Simulation summary

According to r2SCAN+rVV10 shifted to the HSE06 gap, monoclinic V₂OF₈ [P2/c, monoclinic] has a static refractive index n(0) of 1.81, an optical dielectric constant of 3.27, a real refractive index (589 nm) of 1.86, an optical anisotropy Δn in the long-wavelength limit of 0.117, an optical anisotropy Δn (589 nm) of 0.137 and a V_d of 22. At the r2SCAN+rVV10 shifted to the HSE06 gap level, triclinic C₁₄H₁₃Cl₂NO₄ [P-1, triclinic] shows a static refractive index n(0) of 1.71, an optical dielectric constant of 2.93, a real refractive index (589 nm) of 1.74, an optical anisotropy Δn in the long-wavelength limit of 0.242, an optical anisotropy Δn (589 nm) of 0.270 and a V_d of 31. According to r2SCAN+U shifted to the HSE06 gap, monoclinic Na₆NiO₄ [Cc, monoclinic] has a static refractive index n(0) of 1.73, an optical dielectric constant of 2.99, a real refractive index (589 nm) of 1.82, an optical anisotropy Δn in the long-wavelength limit of 0.067, an optical anisotropy Δn (589 nm) of 0.128 and a direct absorption onset at α = 1 μm⁻¹ of 2.47 eV. At the r2SCAN shifted to the HSE06 gap + SOC level, cubic Fr₂PoBr₆ [Fm-3m, cubic] shows a static refractive index n(0) of 2.17, an optical dielectric constant of 4.73, a real refractive index (589 nm) of 2.45, a direct absorption onset at α = 1 μm⁻¹ of 2.58 eV, a calculated onset energy in excess of the band gap E_g of 0.16 eV and a direct absorption onset at α = 10 μm⁻¹ of 2.68 eV. According to r2SCAN+U shifted to the HSE06 gap, monoclinic Na₂CrF₄ [P2₁/c, monoclinic] has a static refractive index n(0) of 1.44, an optical dielectric constant of 2.07, a real refractive index (589 nm) of 1.45, an optical anisotropy Δn in the long-wavelength limit of 0.021, an optical anisotropy Δn (589 nm) of 0.028 and a V_d of 50. According to r2SCAN+rVV10 shifted to the HSE06 gap, Tl4Tb3TmS8 [R-3m] has a static refractive index n(0) of 2.59, an optical dielectric constant of 6.69, a real refractive index (589 nm) of 2.76, an optical anisotropy Δn in the long-wavelength limit of 0.077, an optical anisotropy Δn (589 nm) of 0.096 and a direct absorption onset at α = 1 μm⁻¹ of 3.23 eV. At the r2SCAN shifted to the HSE06 gap + SOC level, phosgenite-type lead bromocarbonate shows a static refractive index n(0) of 2.25, an optical dielectric constant of 5.05, a real refractive index (589 nm) of 2.37, an optical anisotropy Δn in the long-wavelength limit of 0.047, an optical anisotropy Δn (589 nm) of 0.072 and a V_d of 13. According to r2SCAN shifted to the HSE06 gap, monoclinic AgV₂O₆H [C2/c, monoclinic] has a static refractive index n(0) of 2.09, an optical dielectric constant of 4.36, a real refractive index (589 nm) of 2.20, an optical anisotropy Δn in the long-wavelength limit of 0.182, an optical anisotropy Δn (589 nm) of 0.230 and a V_d of 12. According to r2SCAN shifted to the HSE06 gap, tetragonal Ba₅B₄TeO₁₄ [P4/mnc, tetragonal] has a static refractive index n(0) of 1.77, an optical dielectric constant of 3.15, a real refractive index (589 nm) of 1.79, an optical anisotropy Δn in the long-wavelength limit of 0.039, an optical anisotropy Δn (589 nm) of 0.042 and a V_d of 53. According to r2SCAN+rVV10 shifted to the HSE06 gap, tetragonal RbLi₂TeCl [I4mm, tetragonal] has a static refractive index n(0) of 1.90, an optical dielectric constant of 3.62, a real refractive index (589 nm) of 1.97, an optical anisotropy Δn in the long-wavelength limit of 0.011, an optical anisotropy Δn (589 nm) of 0.019 and a V_d of 17. At the r2SCAN shifted to the HSE06 gap level, cesium nitrate-II shows a static refractive index n(0) of 1.60, an optical dielectric constant of 2.57, a real refractive index (589 nm) of 1.62, an optical anisotropy Δn in the long-wavelength limit of 0.002, an optical anisotropy Δn (589 nm) of 0.002 and a V_d of 48. In experiments on it, the refractive index is 1.55 (hexagonal). At the r2SCAN+rVV10 shifted to the HSE06 gap level, monoclinic C₆H₈CuN₆O₈ [P2₁/c, monoclinic] shows a static refractive index n(0) of 1.81, an optical dielectric constant of 3.26, a real refractive index (589 nm) of 1.85, an optical anisotropy Δn in the long-wavelength limit of 0.456, an optical anisotropy Δn (589 nm) of 0.511 and a V_d of 23. At the r2SCAN+rVV10 shifted to the HSE06 gap level, tetragonal Cu₂MoSe₄ [P-42m, tetragonal] shows a static refractive index n(0) of 2.91, an optical dielectric constant of 8.47, a real refractive index (589 nm) of 3.65, an optical anisotropy Δn in the long-wavelength limit of 0.249, an optical anisotropy Δn (589 nm) of 0.416 and a direct absorption onset at α = 1 μm⁻¹ of 1.95 eV. At the r2SCAN+rVV10 shifted to the HSE06 gap level, triclinic C₁₂H₁₀BrNO [P-1, triclinic] shows a static refractive index n(0) of 1.82, an optical dielectric constant of 3.30, a real refractive index (589 nm) of 1.89, an optical anisotropy Δn in the long-wavelength limit of 0.463, an optical anisotropy Δn (589 nm) of 0.566 and a V_d of 15. According to r2SCAN+rVV10 shifted to the HSE06 gap, rhombohedral Rb₄HoTm₃Se₈ [R-3m, rhombohedral] has a static refractive index n(0) of 2.27, an optical dielectric constant of 5.14, a real refractive index (589 nm) of 2.40, an optical anisotropy Δn in the long-wavelength limit of 0.098, an optical anisotropy Δn (589 nm) of 0.135 and a direct absorption onset at α = 1 μm⁻¹ of 3.57 eV. According to r2SCAN shifted to the HSE06 gap, orthorhombic magnesium tellurite [Pnma, orthorhombic] has a static refractive index n(0) of 2.08, an optical dielectric constant of 4.34, a real refractive index (589 nm) of 2.14, an optical anisotropy Δn in the long-wavelength limit of 0.167, an optical anisotropy Δn (589 nm) of 0.186 and a V_d of 27.